Calculated properties

Compound  Space group  Method  Result
EuIn₄Na₂  Cmcm  PBE+U  cell volume V (28 atoms) 839.2 Å³
pyrite-type PbO2  Pa-3  r2SCAN+rVV10+SOC  cell volume V 152.6 Å³; number of atoms in the cell 12
ZrTa2C2  R-3m  r²SCAN  cell volume V (hexagonal axes, 15 atoms) 202.3 Å³; volume per atom 13.49 Å³
AlGa₄Mg₂  I4/mmm  r²SCAN  cell volume V 523.6 Å³; number of atoms in the cell 28